ScCu₂Al in Fm3̄m
functional: DFT-PBEsol
lowest Γ-point phonon frequency excluding acoustic modes (imaginary reported as negative): 116.9 cm-1
orientation-averaged linear thermal expansion coefficient αL(300 K): 13.82 ppm/K
Grüneisen parameter at 300 K: 1.814
Cp(300 K): 95.72 J/(mol K)
S(298.15 K): 126.88 J/(mol K)

ZrTi₄Tc₃ in P4/mmm
functional: a learned potential, harmonic, at constant volume, on a structure that the potential relaxed and DFT didn't
harmonic heat capacity at 298 K by a learned potential: 185.6 J/(mol K)